r2SCAN gives intermetallic Ca8Pt2Bi (space group C2/m, monoclinic) a minimum Ca–Pt interatomic distance of 2.97 Å and a minimum Ca–Bi interatomic distance of 3.33 Å.